Computed values

## MgAg₂GeS₄ (I-4)
DFT-LDA results
cell volume: 337.3 Å³
number of atoms in the cell: 16

## MgCdZn₂O₄ (Cm)
SevenNet-0 (machine-learned potential) results
conventional cell volume (16 atoms): 215.1 Å³

## Cs₂VF₆ (Cmcm)
r2SCAN+U results
unit cell volume (36 atoms): 657.7 Å³

## ScSbSeTe₂ (P2₁/m)
PET-OMAD-S+D3(BJ) (machine-learned potential) results
unit-cell volume (10 atoms): 269.9 Å³